Task: estimate the DFT-PBEsol result for Zn$_7$S$_3$Se$_4$ (Imm2) (biaxially strained by +0.5% in the (001) plane).
Answer: mean electron mass 0.12 electron masses

Task: estimate the DFT-HSE06 result for Cs$_2$ScI$_5$ (cesium scandium iodide) (P4/mmm) (uniaxially strained by +1.5% along [001]) (remark: doubtful).
Answer: mean electron mass 2.44 electron masses

Experimentally, Ag2Se (P212121) has an electron mass of 0.12 m_e.
Q: What does DFT-HSE06 give for Ag$_2$Se (silver selenide) (Pn$\bar{3}$m)?
A: The mean electron mass is 0.27 electron masses.

Q: What does r²SCAN+rVV10 give for ZnIn$_2$Cl$_2$F$_2$ (C2/m)?
A: The mean electron mass is 0.60 electron masses.